Simulation summary

## Ag₂HgGeS₂Se₂ [Fmm2]
DFT (PBEsol) results
volume of the conventional unit cell (Z = 4): 770.5 Å³

## BaSnSSe [Pmm2]
DFT (PBEsol) results
unit cell volume: 122.9 Å³
number of formula units Z: 1